Ba3Gd2P4S16 [Pbcn]
functional: BEEF-vdW
remark: in its own antiferromagnetic order
magnetic moment per formula unit: 0.00 μB

SrCrSnAs2 [C2/m]
functional: DFT-r2SCAN
M_tot: 0.00 μB per formula unit